Computed values

Compound; Symmetry; System; Method; Result
Ga2Te3; Cc; (021) surface; r2SCAN; surface energy σ 0.4 J m⁻²
NaNi2CoF8; Cmmm; -; r2SCAN+U shifted to the HSE06 gap; "a-axis refractive index at 589 nm 1.68; refractive index at 589 nm for light polarized along b 1.60; refractive index at 589 nm for light polarized along c 1.66"